DFT results

PBEsol+DMFT run on orthorhombic Pt₂Mo (Immm, no. 71) finished: coefficient of the T-linear term in the electronic heat capacity = 4.737 mJ/(mol K²)
PBEsol+DMFT run on LaCr2SiGeC (P4mm) finished: coefficient of the T-linear term in the electronic heat capacity = 36.498 mJ/(mol K²)
PBEsol+DMFT run on NbGa (Cmcm) finished: coefficient of the T-linear term in the electronic heat capacity = 1.290 mJ/(mol K²)
PBEsol+DMFT run on hexagonal MoCdN₂ (P6₃mc, no. 186) finished: coefficient of the T-linear term in the electronic heat capacity = 1.168 mJ/(mol K²)
PBEsol+DMFT run on Ta2AgPdAl2 (C2/m) finished: coefficient of the T-linear term in the electronic heat capacity = 8.700 mJ/(mol K²)
PBEsol+DMFT run on monoclinic PdCoB₂ (P2₁/c, no. 14), 2:2 superlattice finished: coefficient of the T-linear term in the electronic heat capacity = 7.172 mJ/(mol K²)
PBEsol+DMFT run on tetragonal Ir₉MoV₂ (P4/mmm, no. 123) finished: coefficient of the T-linear term in the electronic heat capacity = 20.51 mJ/(mol K²)
PBEsol+DMFT run on tetragonal TiLaGe(1 0 0) slab (P4/nmm, no. 129), film thickness 8.2 Å finished: coefficient of the T-linear term in the electronic heat capacity = 10.080 mJ/(mol K²)
PBEsol+DMFT run on monoclinic CuRhSe₄(1 0 0) slab (P2/m, no. 10), film thickness 4.8 Å finished: coefficient of the T-linear term in the electronic heat capacity = 8.496 mJ/(mol K²)
PBEsol+DMFT run on rhombohedral Ni₃PtS₆ (R3, no. 146) finished: coefficient of the T-linear term in the electronic heat capacity = 12.54 mJ/(mol K²)
PBEsol+DMFT run on tetragonal NiCoLaAs₂(1 0 0) slab (I4̄m2, no. 119), film thickness 4.1 Å finished: coefficient of the T-linear term in the electronic heat capacity = 14.850 mJ/(mol K²)
PBEsol+DMFT run on tetragonal ZnIr₂V (P4/mmm, no. 123) finished: coefficient of the T-linear term in the electronic heat capacity = 9.520 mJ/(mol K²)
PBEsol+DMFT run on HfTi2V2N5 (I4/mmm), (110) surface, 4.2 Å film finished: coefficient of the T-linear term in the electronic heat capacity = 23.67 mJ/(mol K²)
PBEsol+DMFT run on tetragonal Ni₂B (dinickel boride) (I4/mcm, no. 140), pressurized to 8 GPa finished: coefficient of the T-linear term in the electronic heat capacity = 5.310 mJ/(mol K²)
PBEsol+DMFT run on orthorhombic Al₃Ti₂Hf₂ (Cmmm, no. 65) finished: coefficient of the T-linear term in the electronic heat capacity = 9.688 mJ/(mol K²)
PBEsol+DMFT run on orthorhombic W₂TiZr₃Si₄ (Amm2, no. 38) finished: coefficient of the T-linear term in the electronic heat capacity = 7.52 mJ/(mol K²)
PBEsol+DMFT run on rhombohedral Al₃Ni₂CoRu₂ (R3m, no. 160) finished: coefficient of the T-linear term in the electronic heat capacity = 93.04 mJ/(mol K²)
PBEsol+DMFT run on tetragonal Ru₄Cr (I4/m, no. 87) finished: coefficient of the T-linear term in the electronic heat capacity = 18.495 mJ/(mol K²)
PBEsol+DMFT run on paramontroseite vanadium dioxide (VO2), biaxially strained by +2.4% in the (010) plane, cell otherwise fixed finished: coefficient of the T-linear term in the electronic heat capacity = 29.964 mJ/(mol K²)
PBEsol+DMFT run on Ti2Mn3Al (Cmmm) finished: coefficient of the T-linear term in the electronic heat capacity = 67.38 mJ/(mol K²)
PBEsol+DMFT run on Sc3Fe2Ru6Ni (R-3m) finished: coefficient of the T-linear term in the electronic heat capacity = 88.20 mJ/(mol K²)
PBEsol+DMFT run on CsCo2P2 (I4/mmm), +0.8% uniaxial strain along [001] finished: coefficient of the T-linear term in the electronic heat capacity = 6.695 mJ/(mol K²)
PBEsol+DMFT run on orthorhombic WV₃CN₂ (Imm2, no. 44) finished: coefficient of the T-linear term in the electronic heat capacity = 13.447 mJ/(mol K²)
PBEsol+DMFT run on orthorhombic AuPtIrTi (Pmmm, no. 47), with the lattice vectors of TiIrPtNi finished: coefficient of the T-linear term in the electronic heat capacity = 2.608 mJ/(mol K²)
PBEsol+DMFT run on RhPtGe (F-43m), (110) surface, 4.1 Å film finished: coefficient of the T-linear term in the electronic heat capacity = 8.784 mJ/(mol K²)
PBEsol+DMFT run on V2CrRh5 (Amm2), Amm2 order with 50% unlike pairs finished: coefficient of the T-linear term in the electronic heat capacity = 29.600 mJ/(mol K²)
PBEsol+DMFT run on monoclinic Co₂FeGe₄ (C2/m, no. 12) finished: coefficient of the T-linear term in the electronic heat capacity = 23.478 mJ/(mol K²)
PBEsol+DMFT run on IrRhZnGa (F-43m) finished: coefficient of the T-linear term in the electronic heat capacity = 2.476 mJ/(mol K²)
PBEsol+DMFT run on NbWCo10 (P312), at 3 GPa finished: coefficient of the T-linear term in the electronic heat capacity = 85.15 mJ/(mol K²)
PBEsol+DMFT run on A15 OsCr₃ finished: coefficient of the T-linear term in the electronic heat capacity = 17.780 mJ/(mol K²)
PBEsol+DMFT run on tetragonal SnRh₂Y (I4/mmm, no. 139) finished: coefficient of the T-linear term in the electronic heat capacity = 3.768 mJ/(mol K²)
PBEsol+DMFT run on tetragonal PtCo₂Ir(1 0 0) slab (P4/nmm, no. 129), film thickness 7.4 Å finished: coefficient of the T-linear term in the electronic heat capacity = 45.80 mJ/(mol K²)